Nb6SbTe [No. 200] by DFT-r2SCAN → cell volume V (Z = 1) 146.6 Å³
zircon LuVO4 by DFT-PBEsol → cell volume V 304.7 Å³, number of atoms in the cell 24
Co3LiGa2 [No. 123] by DFT-PBEsol → conventional cell volume (Z = 1) 66.37 Å³
Fe3Ir [No. 71] by DFT-r2SCAN → cell volume V (Z = 2) 101.6 Å³, volume per atom 12.70 Å³
Ta3TeS [No. 63] by r2SCAN+D3(BJ) → unit cell volume (Z = 4) 412.4 Å³
PbNbO3 [No. 221] by DFT (LDA) → volume of the conventional unit cell 65.58 Å³, number of formula units Z 1, volume per atom 13.12 Å³
Ca2Sc2Ru3H2 [No. 139] by DFT-r2SCAN → cell volume V (18 atoms) 276.3 Å³
Nd3Co4Ga4 [No. 217] by DFT-PBE → cell volume V (22 atoms) 406.1 Å³, volume per atom 18.46 Å³
Cu6Fe2SnS8 [No. 115] by DFT-r2SCAN → cell volume 304.8 Å³, number of atoms in the cell 17, volume per atom 17.93 Å³
RhCu2Zn4 [No. 139] by DFT-PBEsol → volume of the unit cell 196.2 Å³, number of formula units Z 2
CoPtNi2 [No. 160] by PET-OMat-S (machine-learned potential) → volume of the conventional unit cell (hexagonal axes, 12 atoms) 148.0 Å³, volume per atom 12.33 Å³
MgEu [Pm-3m] by DFT-PBE → cell volume (2 atoms) 63.99 Å³
Fe4IrMnSi2 [No. 115] by DFT (LDA) → volume of the unit cell 87.02 Å³, number of atoms in the cell 8, volume per atom 10.88 Å³
GeSiBr [P-3m1] by rev-vdW-DF2 → cell volume 313.6 Å³, number of atoms in the cell 12, volume per atom 26.13 Å³
CoIBr [No. 24] by r2SCAN+U → volume of the unit cell 422.6 Å³, number of atoms in the cell 12
LaZrNO2 [Imma] by DFT-PBEsol → cell volume (Z = 4) 277.2 Å³
M-type LuTaO4 [No. 15] by CHGNet 0.3.0 (machine-learned potential) → volume of the conventional unit cell 287.7 Å³, number of formula units Z 4, volume per atom 11.99 Å³
Nb3W3Ga2 [R32] by CHGNet 0.3.0 (machine-learned potential) → cell volume (hexagonal axes) 400.7 Å³, number of atoms in the cell 24
ordered In0.5Ga0.5Bi [No. 115] by BLYP → cell volume 158.6 Å³, number of atoms in the cell 4
Ba2MnO2Cl2 [No. 139] by r2SCAN+rVV10 (remark: not the ground state) → cell volume V 287.1 Å³, number of formula units Z 2
SrCaSn2O6 [No. 121] by SevenNet-l3i5 (machine-learned potential) → unit-cell volume 267.5 Å³, number of formula units Z 2
Ca2V2O7 [No. 2] by DFT-r2SCAN → cell volume V 289.1 Å³, number of formula units Z 2, volume per atom 13.14 Å³
beta-RbSiH3 by r2SCAN+SOC → volume of the unit cell 183.1 Å³, number of formula units Z 2, volume per atom 18.31 Å³
Y3Au4Zn7 [C2/m] by DFT-r2SCAN → volume of the unit cell 516.3 Å³, number of formula units Z 2